Simulation summary

Formula  Space group  Method  Result
RhCoSi  Pnma, no. 62  r²SCAN  unit cell volume 144.4 Å³; number of atoms in the cell 12
TiCu2Ru  F-43m, no. 216  PBEsol  unit cell volume 207.8 Å³; number of atoms in the cell 16; volume per atom 12.99 Å³
Co2CaGe2  I4/mmm, no. 139  r²SCAN  volume of the conventional unit cell (10 atoms) 160.1 Å³
AlGaMgTe4  I-4, no. 82  r²SCAN  unit cell volume (14 atoms) 458.4 Å³
Al4GaRu4Ge  Pmma, no. 51  r²SCAN-L  unit-cell volume 276.0 Å³; number of atoms in the cell 20
n-butane (C4H10)  -  r²SCAN+D3(BJ)  cell volume (28 atoms) 210.4 Å³
Sn3Ge2Br8  P-3m1, no. 164  r²SCAN+rVV10  cell volume (13 atoms) 423.8 Å³
NbO2  Pa-3, no. 205  rVV10  cell volume (12 atoms) 136.6 Å³; volume per atom 11.38 Å³
Na4MgAu  I422  PBE  cell volume 350.5 Å³; number of formula units Z 2; volume per atom 29.21 Å³
ZrSc2B6  R-3m  LDA  cell volume V (hexagonal axes) 261.9 Å³; number of formula units Z 3
GeAs2O4F2  C2/c  PBE  cell volume V 681.1 Å³; number of atoms in the cell 36
BaCrO4  Pnma  PBEsol  unit-cell volume (24 atoms) 359.9 Å³
L10 FeCo  -  MEAM (force field)  unit cell volume 23.16 Å³; number of formula units Z 1
AlTcHo  Imma, no. 74  PBEsol  unit cell volume 217.3 Å³; number of formula units Z 4; volume per atom 18.11 Å³
Nb3Ta2HfN6  Pm, no. 6  PBEsol  unit cell volume (Z = 1) 127.0 Å³
BiAs3O6  P-1, no. 2  HSE06  unit-cell volume 369.8 Å³; number of formula units Z 2; volume per atom 18.49 Å³
BeBa2Cl6  Fm-3m, no. 225  r²SCAN+rVV10  unit cell volume 835.9 Å³; number of atoms in the cell 36
Ti3Pt3Ge2Si  I-4m2  r²SCAN  conventional cell volume 311.3 Å³; number of formula units Z 2
Bi2In2PdAg  F222, no. 22  HSE06  unit cell volume 567.1 Å³; number of atoms in the cell 24; volume per atom 23.63 Å³
NiZr2Ge2PS  P4/nmm, no. 129  r²SCAN  unit cell volume 228.3 Å³; number of atoms in the cell 14
K2NiCl6  Fm-3m  PBE  conventional cell volume 943.2 Å³; number of atoms in the cell 36; volume per atom 26.20 Å³
TlCs4Br5  I4, no. 79  r²SCAN+rVV10  unit-cell volume 894.8 Å³; number of atoms in the cell 20
alpha-Mo3Bi2O12  -  PBE0  conventional cell volume (Z = 4) 987.4 Å³
AlScCu2Se4  I-42m, no. 121  HSE06  cell volume V (16 atoms) 371.4 Å³
copper metaborate CuB2O4  -  r²SCAN+D3  conventional cell volume 736.7 Å³; number of atoms in the cell 84; volume per atom 8.770 Å³
W3Ta4Ti3B8C4N2  P-6m2, no. 187  r²SCAN  cell volume V 232.3 Å³; number of atoms in the cell 24; volume per atom 9.680 Å³
ZnSn7S8  Cm, no. 8  rev-vdW-DF2  unit-cell volume 779.0 Å³; number of formula units Z 2
Rh2ZnSiS6  Imma, no. 74  r²SCAN  cell volume V (80 atoms) 1420 Å³; volume per atom 17.75 Å³
NaN3H8  C2221, no. 20  r²SCAN+rVV10  volume of the conventional unit cell 374.4 Å³; number of formula units Z 4
B2 ScZn  Pm-3m  LDA  volume of the unit cell 34.63 Å³; number of formula units Z 1
Hg6SeTe5  P3m1, no. 156  r²SCAN  cell volume 414.6 Å³; number of atoms in the cell 12
WP  P-6m2, no. 187  PBEsol  volume of the unit cell (Z = 1) 28.51 Å³